Computed values

Ti2MoRu (P4/mmm) was studied in r²SCAN, where its energy above hull equals 61 meV/atom, its cohesive energy equals 5.76 eV/atom, its states at Fermi level equals 0.73 per eV per atom, its unenhanced Sommerfeld coefficient equals 6.84 mJ/(mol K²) and its density equals 8.08 g/cm³.
TiCu4Zn5 (P4/mmm, No. 123) was studied in r²SCAN, where its energy above hull equals 14 meV/atom, its cohesive energy equals 2.90 eV/atom, its states at Fermi level equals 0.31 per eV per atom, its unenhanced Sommerfeld coefficient equals 7.3 mJ/(mol K²) and its density equals 8.02 g/cm³.
WNi6Sb (Pmm2, No. 25) was studied in r²SCAN, where its energy above hull equals 63 meV/atom, its cohesive energy equals 4.84 eV/atom, its states at Fermi level equals 0.66 per eV per atom, its unenhanced Sommerfeld coefficient equals 12.48 mJ/(mol K²), its density equals 11.36 g/cm³ and its formation energy with spin-orbit coupling equals -0.035 eV/atom.
Within r²SCAN, TiNb3 (P4/mmm, No. 123) is found to have an energy above hull of 38 meV/atom, a cohesive energy of 5.96 eV/atom, a states at Fermi level of 1.31 per eV per atom, an unenhanced Sommerfeld coefficient of 12.36 mJ/(mol K²) and a density of 7.62 g/cm³. Measurements on Ti0.25Nb0.75 (alloy, Im-3m) find a Sommerfeld coefficient of 10.22 mJ/(mol K²) (low-temperature specific heat).
Within r²SCAN, Ti3CoN (Cmcm) is found to have an energy above hull of 34 meV/atom, a cohesive energy of 5.72 eV/atom, a states at Fermi level of 0.43 per eV per atom, an unenhanced Sommerfeld coefficient of 5.05 mJ/(mol K²) and a density of 5.71 g/cm³.
La16Ni8O33 (I-4, No. 82) was studied in r²SCAN, where its energy above hull equals 10 meV/atom, its cohesive energy equals 6.34 eV/atom, its states at Fermi level equals 0.006 per eV per atom, its unenhanced Sommerfeld coefficient equals 0.85 mJ/(mol K²) and its density equals 7.06 g/cm³.
Within r²SCAN, ZrNbGa (P4/nmm, No. 129) is found to have an energy above hull of 9 meV/atom, a cohesive energy of 5.49 eV/atom, a states at Fermi level of 0.81 per eV per atom, an unenhanced Sommerfeld coefficient of 5.70 mJ/(mol K²) and a density of 7.42 g/cm³.
Ti2ZnGa (P4/mmm, No. 123) was studied in r²SCAN, where its energy above hull equals 37 meV/atom, its cohesive energy equals 3.81 eV/atom, its states at Fermi level equals 0.38 per eV per atom, its unenhanced Sommerfeld coefficient equals 3.56 mJ/(mol K²) and its density equals 6.17 g/cm³.
Mn3C (trimanganese carbide) (Cmcm, No. 63) was studied in r²SCAN, where its energy above hull equals 137 meV/atom, its cohesive energy equals 4.26 eV/atom, its states at Fermi level equals 0.60 per eV per atom, its unenhanced Sommerfeld coefficient equals 5.60 mJ/(mol K²) and its density equals 6.90 g/cm³. Measurements on Mn3C (Pnma) find a density of 7.53 g/cm³ (X-ray).
Within r²SCAN, SrIrPd2Al4 (R-3m, No. 166) is found to have an energy above hull of 77 meV/atom, a cohesive energy of 4.69 eV/atom, a states at Fermi level of 0.46 per eV per atom, an unenhanced Sommerfeld coefficient of 8.64 mJ/(mol K²), a density of 6.65 g/cm³ and a formation energy with spin-orbit coupling of -0.742 eV/atom.
Within r²SCAN, TaPdPtCu (I-4m2, No. 119) is found to have an energy above hull of 16 meV/atom, a cohesive energy of 5.89 eV/atom, a states at Fermi level of 0.37 per eV per atom, an unenhanced Sommerfeld coefficient of 3.48 mJ/(mol K²), a density of 15.48 g/cm³ and a formation energy with spin-orbit coupling of -0.481 eV/atom.
Within r²SCAN, Sr4Cu2Au5 (P2/m, No. 10) is found to have an energy above hull of 74 meV/atom, a cohesive energy of 3.51 eV/atom, a states at Fermi level of 0.29 per eV per atom, an unenhanced Sommerfeld coefficient of 7.6 mJ/(mol K²), a density of 8.79 g/cm³ and a formation energy with spin-orbit coupling of -0.584 eV/atom.